First-principles data

orthorhombic Cd2Hg3S3Se2 in Imm2, No. 44 / HSEsol / volume of the unit cell: 522.9 Å³ / number of formula units Z: 2